Calculated properties

LiTlBa2Mg4W2O8(PO4)4 in C2 | GLLB-SC | theoretical difference between the direct and fundamental band gaps (GLLB-SC): 0.03 eV